DFT results

1. tetragonal magnesium mercury zinc selenide Mg2HgZnSe4 in I-42m: r2SCAN+rVV10 largest eigenvalue of κ_lat (r2SCAN, phonon BTE, T = 300 K) 2.49 W/(m K)
2. tetragonal AlAsO4 in I4_1md, temperature: 300, grain: 20: r2SCAN meta-GGA largest eigenvalue of κ_lat (r2SCAN, phonon BTE, T = 300 K) 30.92 W/(m K), isotropic average of the lattice thermal conductivity tensor at 300 K without isotopic disorder (phonon Boltzmann equation, r2SCAN meta-GGA) 27.83 W/(m K), four-phonon contribution to the total scattering rate of heat-carrying phonons at 300 K (BTE, r2SCAN) 3.0 %, cutoff MFP giving half of the total lattice thermal conductivity at 300 K by the BTE with the r2SCAN meta-GGA 77.4 nm, lattice thermal conductivity κa at 300 K from r2SCAN BTE calculations 26.24 W/(m K), lattice thermal cond. κ_latt ∥ b (T = 300 K, r2SCAN, Boltzmann eq.) 26.24 W/(m K)
3. AgZnGaS3 in I-42d, temperature: 300, grain: 20: r2SCAN meta-GGA largest eigenvalue of κ_lat (r2SCAN, phonon BTE, T = 300 K) 2.15 W/(m K), isotropic average of the lattice thermal conductivity tensor at 300 K without isotopic disorder (phonon Boltzmann equation, r2SCAN meta-GGA) 2.11 W/(m K), four-phonon contribution to the total scattering rate of heat-carrying phonons at 300 K (BTE, r2SCAN) 18.3 %, cutoff MFP giving half of the total lattice thermal conductivity at 300 K by the BTE with the r2SCAN meta-GGA 56.6 nm, lattice thermal conductivity κa at 300 K from r2SCAN BTE calculations 2.06 W/(m K), lattice thermal cond. κ_latt ∥ b (T = 300 K, r2SCAN, Boltzmann eq.) 2.06 W/(m K)
4. MgMn2Se2S in P3m1, temperature: 300: r2SCAN meta-GGA (remark: without scattering by spins) largest eigenvalue of κ_lat (r2SCAN, phonon BTE, T = 300 K) 9.02 W/(m K), isotropic average of the lattice thermal conductivity tensor at 300 K without isotopic disorder (phonon Boltzmann equation, r2SCAN meta-GGA) 8.14 W/(m K), lattice thermal conductivity κa at 300 K from r2SCAN BTE calculations 9.02 W/(m K), lattice thermal cond. κ_latt ∥ b (T = 300 K, r2SCAN, Boltzmann eq.) 9.02 W/(m K), r2SCAN BTE lattice thermal conductivity along c at 300 K 5.89 W/(m K)
5. AlSbO4 in P2/c: r2SCAN meta-GGA largest eigenvalue of κ_lat (r2SCAN, phonon BTE, T = 300 K) 28.29 W/(m K), ratio of lattice thermal conductivity to coefficient of linear thermal expansion at 300 K (r2SCAN) 5.06 MW/m
6. monoclinic bismuth indium gallium sulfide BiIn2GaS6 in P2_1/m: r2SCAN+rVV10 largest eigenvalue of κ_lat (r2SCAN, phonon BTE, T = 300 K) 3.58 W/(m K)
7. orthorhombic Hg-Sn compound HgSn8 in Pmm2, temperature: 300: r2SCAN+rVV10 largest eigenvalue of κ_lat (r2SCAN, phonon BTE, T = 300 K) 2.38 W/(m K), isotropic average of the lattice thermal conductivity tensor at 300 K without isotopic disorder (phonon Boltzmann equation, r2SCAN meta-GGA) 1.57 W/(m K), 4ph share of heat-carrying phonon scattering at T = 300 K in vdW-corrected r2SCAN 27 %, cutoff MFP giving half of the total lattice thermal conductivity at 300 K by the BTE with the r2SCAN meta-GGA 12.4 nm, lattice thermal conductivity κa at 300 K from r2SCAN BTE calculations 0.74 W/(m K), lattice thermal cond. κ_latt ∥ b (T = 300 K, r2SCAN, Boltzmann eq.) 2.38 W/(m K)
8. tetragonal ZnCN2 in I-42d: r2SCAN meta-GGA largest eigenvalue of κ_lat (r2SCAN, phonon BTE, T = 300 K) 7.11 W/(m K), r2SCAN gain in phonon thermal conductivity at 300 K with all elements monoisotopic 1.3 %
9. AgCuCdSiSe4 in I-4, temperature: 300: r2SCAN meta-GGA largest eigenvalue of κ_lat (r2SCAN, phonon BTE, T = 300 K) 1.13 W/(m K), isotropic average of the lattice thermal conductivity tensor at 300 K without isotopic disorder (phonon Boltzmann equation, r2SCAN meta-GGA) 1.13 W/(m K), four-phonon contribution to the total scattering rate of heat-carrying phonons at 300 K (BTE, r2SCAN) 28.3 %, cutoff MFP giving half of the total lattice thermal conductivity at 300 K by the BTE with the r2SCAN meta-GGA 38.3 nm, lattice thermal conductivity κa at 300 K from r2SCAN BTE calculations 1.13 W/(m K), lattice thermal cond. κ_latt ∥ b (T = 300 K, r2SCAN, Boltzmann eq.) 1.13 W/(m K)
10. monoclinic SnCdAgLiSe4 in Pc, temperature: 300: r2SCAN meta-GGA largest eigenvalue of κ_lat (r2SCAN, phonon BTE, T = 300 K) 1.33 W/(m K), isotropic average of the lattice thermal conductivity tensor at 300 K without isotopic disorder (phonon Boltzmann equation, r2SCAN meta-GGA) 1.22 W/(m K), Γ_4ph/Γ_total of heat-carrying phonons (r2SCAN, 300 K) 28 %, cutoff MFP giving half of the total lattice thermal conductivity at 300 K by the BTE with the r2SCAN meta-GGA 78.2 nm, lattice thermal conductivity κa at 300 K from r2SCAN BTE calculations 1.24 W/(m K), lattice thermal cond. κ_latt ∥ b (T = 300 K, r2SCAN, Boltzmann eq.) 1.07 W/(m K)
11. tetragonal cadmium zinc sulfide CdZnS2 in P-4m2, temperature: 300: r2SCAN+rVV10 largest eigenvalue of κ_lat (r2SCAN, phonon BTE, T = 300 K) 13.94 W/(m K), isotropic average of the lattice thermal conductivity tensor at 300 K without isotopic disorder (phonon Boltzmann equation, r2SCAN meta-GGA) 14.27 W/(m K), 4ph share of heat-carrying phonon scattering at T = 300 K in vdW-corrected r2SCAN 25 %, cutoff MFP giving half of the total lattice thermal conductivity at 300 K by the BTE with the r2SCAN meta-GGA 140.2 nm, lattice thermal conductivity κa at 300 K from r2SCAN BTE calculations 13.94 W/(m K), lattice thermal cond. κ_latt ∥ b (T = 300 K, r2SCAN, Boltzmann eq.) 13.94 W/(m K)
12. tetragonal strontium aluminum oxide Sr3Al2O6 in I4/mmm: r2SCAN meta-GGA largest eigenvalue of κ_lat (r2SCAN, phonon BTE, T = 300 K) 10.19 W/(m K)
13. wurtzite CdSe, temperature: 300: r2SCAN meta-GGA largest eigenvalue of κ_lat (r2SCAN, phonon BTE, T = 300 K) 7.29 W/(m K), isotropic average of the lattice thermal conductivity tensor at 300 K without isotopic disorder (phonon Boltzmann equation, r2SCAN meta-GGA) 6.84 W/(m K), Γ_4ph/Γ_total of heat-carrying phonons (r2SCAN, 300 K) 39 %, cutoff MFP giving half of the total lattice thermal conductivity at 300 K by the BTE with the r2SCAN meta-GGA 122.0 nm, lattice thermal conductivity κa at 300 K from r2SCAN BTE calculations 6.43 W/(m K), lattice thermal cond. κ_latt ∥ b (T = 300 K, r2SCAN, Boltzmann eq.) 6.43 W/(m K) [experiment: thermal conductivity 6.2 W/(m K) (hexagonal, point group 6mm, single crystal, in the basal plane, 293 K)]
14. orthorhombic InZnON in Pca2_1: r2SCAN meta-GGA largest eigenvalue of κ_lat (r2SCAN, phonon BTE, T = 300 K) 27.45 W/(m K)
15. tetragonal Be4SiO3N2 in I-4m2, temperature: 300, grain: 20: r2SCAN meta-GGA largest eigenvalue of κ_lat (r2SCAN, phonon BTE, T = 300 K) 253.14 W/(m K), isotropic average of the lattice thermal conductivity tensor at 300 K without isotopic disorder (phonon Boltzmann equation, r2SCAN meta-GGA) 208.76 W/(m K), four-phonon contribution to the total scattering rate of heat-carrying phonons at 300 K (BTE, r2SCAN) 3.9 %, cutoff MFP giving half of the total lattice thermal conductivity at 300 K by the BTE with the r2SCAN meta-GGA 83.8 nm, lattice thermal conductivity κa at 300 K from r2SCAN BTE calculations 253.14 W/(m K), lattice thermal cond. κ_latt ∥ b (T = 300 K, r2SCAN, Boltzmann eq.) 253.14 W/(m K)
16. tetragonal gallium aluminum arsenide GaAl4As5 in I-4, temperature: 300: r2SCAN meta-GGA largest eigenvalue of κ_lat (r2SCAN, phonon BTE, T = 300 K) 47.09 W/(m K), isotropic average of the lattice thermal conductivity tensor at 300 K without isotopic disorder (phonon Boltzmann equation, r2SCAN meta-GGA) 46.89 W/(m K), four-phonon contribution to the total scattering rate of heat-carrying phonons at 300 K (BTE, r2SCAN) 9.2 %, cutoff MFP giving half of the total lattice thermal conductivity at 300 K by the BTE with the r2SCAN meta-GGA 397.1 nm, lattice thermal conductivity κa at 300 K from r2SCAN BTE calculations 47.09 W/(m K), lattice thermal cond. κ_latt ∥ b (T = 300 K, r2SCAN, Boltzmann eq.) 47.09 W/(m K)